When Y5SbTe5 (C2/m) is calculated with r2SCAN+rVV10, the resistivity times mean free path along worst axis is 36.4 ×10⁻¹⁶ Ω m².
When Sc6P3SeS2 (C2/m) is calculated with DFT-r2SCAN, the resistivity times mean free path along worst axis is 20.7 ×10⁻¹⁶ Ω m².
We ran DFT-r2SCAN on δ-Cu7In3 and found that its resistivity times mean free path along worst axis is 20.6 ×10⁻¹⁶ Ω m².
We ran DFT-r2SCAN on PtCu15Zn4 (P4/mmm) and found that its resistivity times mean free path along worst axis is 11.3 ×10⁻¹⁶ Ω m².